Calculated properties

| Compound | Symmetry | Method | Result |
|---|---|---|---|
| CuPt-ordered In₂SbAs | R3m, No. 160 | PET-OMat-S (machine-learned potential) | unit cell volume (hexagonal axes) 397.0 Å³; number of atoms in the cell 12 |
| scheelite-type NaTcO₄ | - | PBEsol | unit cell volume (24 atoms) 329.9 Å³ |
| tetragonal YRuPdSi₂ | I4̄m2, No. 119 | PBEsol | cell volume 162.3 Å³; number of formula units Z 2 |
| rhombohedral Si₃Ge₃N₈ | R3, No. 146 | PET-OMat-S+D3(BJ) (machine-learned potential) | conventional cell volume (hexagonal axes) 440.3 Å³; number of formula units Z 3 |